DFT results

rhombohedral intermetallic Pd4Pt (space group R-3m) by DFT (r2SCAN) => D(E_F) with spin-orbit interaction 1.60 per eV per atom
monoclinic La2Pt6BSb (space group Cm) by DFT (r2SCAN) => D(E_F) with spin-orbit interaction 0.43 per eV per atom
PtRhSe4 (space group P2/m) by r2SCAN+rVV10 => D(E_F) with spin-orbit interaction 0.25 per eV per atom
tetragonal intermetallic Co14RhIr (space group P4/mmm) by DFT (r2SCAN) => D(E_F) with spin-orbit interaction 0.72 per eV per atom, E_coh with spin-orbit coupling 4.77 eV per atom
Cu3MnTe4 (space group P-43m) by r2SCAN+rVV10 => D(E_F) with spin-orbit interaction 0.50 per eV per atom
Tl2U2SnTe6 (space group C2/m) by r2SCAN+rVV10 => D(E_F) with spin-orbit interaction 0.31 per eV per atom
tetragonal intermetallic HfNbMnFe (space group P4mm) by DFT (r2SCAN) => D(E_F) with spin-orbit interaction 0.28 per eV per atom, E_coh with spin-orbit coupling 5.08 eV per atom
cubic intermetallic TaMn (space group Pm-3m) by DFT (r2SCAN) => D(E_F) with spin-orbit interaction 0.21 per eV per atom, E_coh with spin-orbit coupling 5.52 eV per atom
tetragonal AuGeP2 (space group I-42d) by DFT (r2SCAN) => D(E_F) with spin-orbit interaction 0.48 per eV per atom
monoclinic intermetallic Sc8Hf2Zr (space group C2/m) by DFT (r2SCAN) => D(E_F) with spin-orbit interaction 1.15 per eV per atom, E_coh with spin-orbit coupling 4.44 eV per atom
monoclinic platinum arsenide (Pt2As) (space group C2/m) by DFT (r2SCAN) => D(E_F) with spin-orbit interaction 0.43 per eV per atom
rhombohedral intermetallic Hf3VFe8 (space group R3m) by DFT (r2SCAN) => D(E_F) with spin-orbit interaction 0.69 per eV per atom, E_coh with spin-orbit coupling 5.15 eV per atom